First-principles data

Al on Hf's site next to Y on Hf's site in monoclinic HfO2 (P21/c) was studied in hybrid DFT (HSE06) (remark: the host may rearrange around Al_Hf–Y_Hf(0)), where its total magnetization for charge state q = 0 equals 0 μ_B.
PdSe (P42/mmc) was studied in DFT (r2SCAN), where its D(EF) equals 0.19 per eV per atom.
A Pm(Ca) center in AgLaCaTe3 (P2_1/m) (under the most favorable growth conditions for the defect) was studied in r²SCAN+rVV10 with HSE06 band edges, where its energy of formation for net charge +1 with the electron chemical potential at the VBM equals -0.69 eV and its energy of formation for net charge 0 with the electron chemical potential at the VBM equals 0.54 eV.
TaGa11La6O28 (C2) was studied in DFT (r2SCAN), where its energy above the convex hull equals 2 meV atom⁻¹, its E_coh equals 5.84 eV per atom, its mass density equals 6.13 g/cm^3 and its formation energy with SOC equals -2.750 eV per atom. Experimentally, La3Ta0.5Ga5.5O14 (alloy, langasite type, P321) has a density of 6.12 g/cm³ (single crystal, 298 K).
the face-centered cubic Ag(111)/tetragonal YPO4(110) contact was studied in r²SCAN+rVV10 with HSE06 band edges (remark: this method failed a lab check: a barrier's change between two metals on one substrate), where its barrier height ΦBn equals 3.27 eV and its barrier height ΦBp equals 4.60 eV.
Within r²SCAN+rVV10 shifted to the HSE06 gap, C11H9F3RuS (P-1) is found to have a RI at 589 nm (vibration direction 29° from a) of 1.71, a n (λ = 589 nm, E at 31° to c) of 1.77 and a principal refractive index at 589 nm (14° from b) of 1.97.
Zn3TeN4 (I-42m) was studied in DFT-PBEsol (remark: without LO-TO splitting), where its highest-frequency Γ mode without LO–TO splitting equals 658 cm⁻¹.
Within r²SCAN+rVV10, TiCe2K3S6 (C2/m) is found to have an energy above the convex hull of 56 meV atom⁻¹, an E_coh of 4.82 eV per atom and a mass density of 3.43 g/cm^3.
Within r²SCAN+U, NiNaRb2F6 (I4/mmm) is found to have an elastic bulk modulus of 49 GPa.
V5SiB2 (I4/mcm) was studied in DFT (r2SCAN), where its intraband plasma frequency Ωp equals 3.1 eV, its square root of the mean-square Fermi velocity equals 0.31 ×10⁶ m/s, its sum of the spin-up and spin-down DOS at the Fermi energy equals 0.41 per eV per atom, its electron–phonon mass-enhancement parameter λ equals 0.21, its transport electron-phonon coupling constant equals 0.22 and its λtr-weighted median phonon energy equals 34 meV.
Pb3AsO4F3 (P1) was studied in SevenNet-0 (machine-learned potential), where its bulk modulus K equals 12 GPa.
AlInO3 (C2/m) was studied in hybrid DFT (HSE06), where its computed direct band gap equals 4.47 eV, its mass density equals 5.36 g/cm^3 and its formation energy with respect to competing phases equals 33 meV atom⁻¹.
orthorhombic TiSm2O5 was studied in hybrid DFT (HSE06) (remark: 4f levels left out), where its computed bandgap equals 5.19 eV. Experimentally, TiSm2O5 (Pnma) has an optical gap of 4.7 eV (film, 298 K, oxidised Sm/TiO2 bilayer on quartz, Tauc plot).
The (103) surface of TiV2C2 (Immm) (ending in V over TiC2) was studied in DFT (r2SCAN), where its change in distance of the outermost V atoms from the slab midplane on relaxation equals -0.23 Å.
Within DFT (r2SCAN), Y3MnB7 (Cmcm) is found to have an enthalpy of formation of -0.63 eV per atom.
Within HSE06+SOC, electron transport in β-zirconium oxide phosphate is found to have a maximum PF/τ at 300 K of 19 ×10¹⁰ W/(m K² s), a maximum PF/τ at 600 K of 27 ×10¹⁰ W/(m K² s) and a maximum PF/τ at 900 K of 27 ×10¹⁰ W/(m K² s).